Computed values

| Crystal | Space group | Functional | Magnetic moment per formula unit [μB] |
|---|---|---|---|
| U$_3$V$_2$O$_{11}$(SeO$_4$)$_3$ | C2, monoclinic | r2SCAN+rVV10 | 0.00 |
| MnWO7Se | #12 | r2SCAN+U+rVV10 | 0.00 |